First-principles data

With r²SCAN, we obtain for CaNiAl (#62) an unscreened Drude plasma energy of 3.81 eV, a lowest unscreened intraband plasma energy over electric-field directions of 2.49 eV, a first (lowest) plasmon energy of 13.02 eV, a localized surface plasmon resonance quality factor −ε1/ε2 at 633 nm of 0.31, an αs (opaque sample) of 36 % and a T_vis of a 10 nm film of 25 %.
Calculations on MgRh2Si2 (I4/mmm) with r²SCAN yield an unscreened Drude plasma energy of 5.02 eV, a lowest unscreened intraband plasma energy over electric-field directions of 4.59 eV, a first (lowest) plasmon energy of 17.75 eV, an αs (opaque sample) of 43 %, a T_vis of a 10 nm film of 22 % and a hyperbolic window width of 0.00 eV.